Task: estimate the r2SCAN+rVV10 with HSE06 band edges result for F on Te's site in HgCd7Te8 (space group F-43m) (site 16e at 0.87 0.87 0.87, in the growth that favours it most).
Answer: ΔE$_f$(q = +1) with the Fermi energy at the VBM 0.80 eV and ΔE$_f$(q = -1) with the Fermi energy at the VBM 2.45 eV

Q: What does r2SCAN with HSE06 band edges give for V$_{Mg}$ in CaMgP$_2$O$_7$ (space group P$\bar{1}$) (optimal growth conditions for forming the defect)?
A: The ΔE$_f$(q = +2) with the Fermi energy at the VBM is 3.13 eV, the ΔE$_f$(q = +1) with the Fermi energy at the VBM is 3.46 eV, the ΔE$_f$(q = -1) with the Fermi energy at the VBM is 4.64 eV and the ΔE$_f$(q = -2) with the Fermi energy at the VBM is 7.10 eV.

Task: estimate the r2SCAN+rVV10 with HSE06 band edges result for Si$_{N}$ in CdCON$_2$H$_4$Cl$_2$ (space group P$\bar{1}$) (2i site at (0.23, 0.84, 0.42), in equilibrium with the host's decomposition products).
Answer: ΔE$_f$(q = +1) with the Fermi energy at the VBM 5.02 eV, ΔE$_f$(q = 0) with the Fermi energy at the VBM 8.47 eV and ΔE$_f$(q = -1) with the Fermi energy at the VBM 11.38 eV

Q: What does r2SCAN with HSE06 band edges give for Li on Mg's site in SrMg3SiN4 (space group I41/a) (site 16f at 0.02 0.41 0.56, in the growth that favours it most) (remark: further charges may be stable)?
A: The ΔE$_f$(q = 0) with the Fermi energy at the VBM is 1.53 eV and the ΔE$_f$(q = -1) with the Fermi energy at the VBM is 2.20 eV.

Q: What does r2SCAN with HSE06 band edges give for V$_{Si}$ in Pr$_5$Si$_2$O$_8$(SeO$_3$)$_3$F (space group P$\bar{1}$) (Wyckoff 2i, x = 0.12, y = 0.72, z = 0.38, growth conditions giving the defect its lowest formation energy)?
A: The ΔE$_f$(q = +3) with the Fermi energy at the VBM is -0.84 eV, the ΔE$_f$(q = +2) with the Fermi energy at the VBM is 0.56 eV, the ΔE$_f$(q = +1) with the Fermi energy at the VBM is 3.15 eV, the ΔE$_f$(q = 0) with the Fermi energy at the VBM is 4.53 eV, the ΔE$_f$(q = -1) with the Fermi energy at the VBM is 7.07 eV and the ΔE$_f$(q = -2) with the Fermi energy at the VBM is 9.01 eV.

Q: What does r2SCAN+rVV10 with HSE06 band edges give for a vanadium-on-Sn substitution in MgBeSn$_2$As$_4$ (space group I$\bar{4}$) (Wyckoff position 2d (0, 0.5, 0.75), growth conditions most favorable for the defect)?
A: The ΔE$_f$(q = +1) with the Fermi energy at the VBM is 1.78 eV, the ΔE$_f$(q = 0) with the Fermi energy at the VBM is 1.80 eV, the ΔE$_f$(q = -1) with the Fermi energy at the VBM is 2.15 eV and the ΔE$_f$(q = -2) with the Fermi energy at the VBM is 3.77 eV.

Task: estimate the r2SCAN with HSE06 band edges result for V$_{Ba}$ in Ba$_4$La$_3$F$_{17}$ (space group P1) (lattice site 1a (0.04 0.63 0.79), growth environment most favourable for its incorporation) (remark: further charges may be stable).
Answer: ΔE$_f$(q = -1) with the Fermi energy at the VBM 2.80 eV and ΔE$_f$(q = -2) with the Fermi energy at the VBM 5.41 eV

Q: What does r2SCAN with HSE06 band edges give for Y on Ca's site in KCaF3 (space group Pnma) (in the growth that favours it most) (remark: further charges may be stable)?
A: The ΔE$_f$(q = +1) with the Fermi energy at the VBM is -6.92 eV and the ΔE$_f$(q = -1) with the Fermi energy at the VBM is 9.94 eV.

Task: estimate the r2SCAN with HSE06 band edges result for O$_{F}$ in IrF$_3$ (space group R$\bar{3}$c) (optimal growth conditions for forming the defect).
Answer: ΔE$_f$(q = 0) with the Fermi energy at the VBM 0.18 eV and ΔE$_f$(q = -1) with the Fermi energy at the VBM 2.55 eV

Task: estimate the r2SCAN+rVV10 with HSE06 band edges result for Te$_{Bi}$ in Bi$_2$O$_2$(TeO$_3$) (space group Aem2) (4c position, (x, y, z) = (0.12, 0.25, 0), growth chemical potentials minimizing the defect's E$_{form}$) (remark: further charges may be stable).
Answer: ΔE$_f$(q = +1) with the Fermi energy at the VBM -1.97 eV and ΔE$_f$(q = -1) with the Fermi energy at the VBM 4.11 eV

Task: estimate the r2SCAN with HSE06 band edges result for N$_{O}$ in double perovskite Sr$_2$DyNbO$_6$ (4e (0.35, 0.23, 0.05), under optimal growth conditions for forming this defect).
Answer: ΔE$_f$(q = +3) with the Fermi energy at the VBM -2.94 eV, ΔE$_f$(q = +2) with the Fermi energy at the VBM -1.67 eV, ΔE$_f$(q = 0) with the Fermi energy at the VBM 2.25 eV and ΔE$_f$(q = -1) with the Fermi energy at the VBM 4.24 eV

Q: What does r2SCAN+rVV10 with HSE06 band edges give for interstitial H in Sr3SnAs4 (space group Pnma) (in the growth that favours it most)?
A: The ΔE$_f$(q = +1) with the Fermi energy at the VBM is 0.85 eV and the ΔE$_f$(q = -1) with the Fermi energy at the VBM is 1.80 eV.